Calculated properties

DFT (r2SCAN) run on tetragonal Ni15FeMn4 (space group P4/mmm) finished: average Bader volume of Mn = 10.0 Å^3, average Bader volume of Fe = 10.1 Å^3, average Bader volume of Ni = 11.5 Å^3
DFT (r2SCAN) run on monoclinic Mo3Lu2O12 (space group C2/c) finished: average Bader volume of Lu = 11.6 Å^3, average Bader volume of Mo = 9.5 Å^3, average Bader volume of O = 13.8 Å^3
DFT (r2SCAN) run on tetragonal Ag2RhMg (space group P4/mmm) finished: average Bader volume of Mg = 5.7 Å^3, average Bader volume of Rh = 21.5 Å^3, average Bader volume of Ag = 18.6 Å^3
r2SCAN+rVV10 run on trigonal NaRbCsAs (space group P-3m1) finished: average Bader volume of Cs = 42.2 Å^3, average Bader volume of Rb = 31.9 Å^3, average Bader volume of Na = 13.7 Å^3, average Bader volume of As = 59.7 Å^3
r2SCAN+rVV10 run on TiP2S6 (space group R3) finished: average Bader volume of Ti = 9.3 Å^3, average Bader volume of P = 11.0 Å^3, average Bader volume of S = 27.9 Å^3
DFT (r2SCAN) run on Y3Ag3In8 (space group Immm) finished: average Bader volume of Y = 18.4 Å^3, average Bader volume of Ag = 20.8 Å^3, average Bader volume of In = 26.3 Å^3
DFT (r2SCAN) run on hexagonal Rh3Ba5N3 (space group P-62m) finished: average Bader volume of Ba = 27.7 Å^3, average Bader volume of Rh = 29.4 Å^3, average Bader volume of N = 12.9 Å^3
DFT (r2SCAN) run on trigonal Nb2EuBa3O9 (space group P-3m1) finished: average Bader volume of Ba = 23.3 Å^3, average Bader volume of Eu = 15.4 Å^3, average Bader volume of Nb = 9.1 Å^3, average Bader volume of O = 14.0 Å^3